Simulation summary

Task: estimate the r2SCAN+rVV10 result for CsPt2AuSe4 (Cmmm, orthorhombic).
Answer: total magnetic moment per formula unit 0.00 μB

Q: What does r²SCAN give for W3SiN5 (P321)?
A: The total magnetic moment per formula unit is 0.00 μB.

Task: estimate the r²SCAN result for TiVNiAl7 (I4/mmm).
Answer: total magnetic moment per formula unit 0.08 μB

Q: What does GGA-PBEsol give for Sc2Ti2NbC2N3 (R-3m, rhombohedral)?
A: The total magnetic moment per formula unit is 0.00 μB.

Q: What does GGA-PBE give for LaNi4Pt (Cmmm, orthorhombic)?
A: The total magnetic moment per formula unit is 1.33 μB.

Task: estimate the r²SCAN result for Ba2Ru2ZnSb4 (I4/mmm, tetragonal).
Answer: total magnetic moment per formula unit 0.00 μB

Q: What does r²SCAN give for NiGa (P2_13, cubic)?
A: The total magnetic moment per formula unit is 0.00 μB.

Task: estimate the HSE06 result for NdZnAsO (R-3m, rhombohedral) (remark: 4f moments left out).
Answer: total magnetic moment per formula unit 0.00 μB